Computed values

Formula, Space group, Case, Method, Remark, Result, lab value
K3Dy2TmSe6, No. 12, -, HSE06, 4f levels left out, calculated least direct gap 3.28 eV, -
VNi14Ge, P4/mmm, -, r2SCAN, doubtful, density of states within about 0.4 eV of the Fermi level 1.003 states/eV per atom; spin polarisation near the Fermi level -62.52 %; largest spin moment on one atom 0.916 μB, -
TiCoPt6, No. 123, -, r2SCAN, -, field gradient Vzz (Ti) -0.85 ×10²¹ V/m²; field gradient's asymmetry (Ti) 0.00; quadrupole coupling size (Ti) 5.08 MHz; highest NQR line (Ti) 1.09 MHz; field gradient Vzz (Co) 0.91 ×10²¹ V/m²; field gradient's asymmetry (Co) 0.00, -
ε-NbN, No. 194, -, r2SCAN, -, nearest neighbours (Nb–N) 2.21 Å, -
Pt6SnPb, P4/mmm, -, r2SCAN, -, volume 17 Å³/atom, -
NH6PO4, No. 122, -, r²SCAN+rVV10, -, magnetic moment 0.0 μB/atom, -
VAu4, No. 87, spins 120° spiral, PBEsol, -, magnetic moment 0.0 μB/atom, "VAu4 (I4/m): saturation moment per atom = 0.2 μB (0 K, approximate value, ordered alloy)"
Pt5ZnAs (1 0 1), No. 123, Pt termination above Pt and Pt, r2SCAN, -, work function 4.9 eV, -
Nb2RuPtSn2, No. 122, -, r2SCAN, -, highest phonon frequency 271 cm-1; highest longitudinal phonon frequency at gamma 268 cm-1; mean phonon frequency 168 cm-1; Debye temperature of the mean phonon frequency 322 K; widest phonon gap 0 cm-1; zero point energy 31.3 meV/atom, -
NdSeF, No. 129, "neutral copper at an interstitial site (Cu_i), 24-atom cell", PBEsol, -, net spin moment of the cell 25 μB; largest spin moment on one atom 3.054 μB, -
Cs4Ag2SbP, Amm2, -, r²SCAN+rVV10, -, volume 37 Å³/atom, -
amorphous silicon magnesium oxynitride (Si0.9Mg0.1O1.478N0.281), -, -, r²SCAN+rVV10, a learned potential made the glass; this method failed its lab check; its conductivities tend to be low, Allen-Feldman thermal conductivity at 300 K 1.05 W/(m K); thermal diffusivity at 300 K 0.558 mm²/s, -